compound & space group & system & functional & metastable charge-state transition level (+/0) referenced to the VBM [eV] & metastable charge-state transition level (+/0) under the CBM [eV] & metastable charge-state transition level (0/-) referenced to the VBM [eV] & metastable charge-state transition level (0/-) under the CBM [eV] \\
\hline
bixbyite In2O3 & Ia-3 & C on O's site next to F on O's site & hybrid DFT (HSE06) & 2.56 & 0.04 & 2.49 & 0.11 \\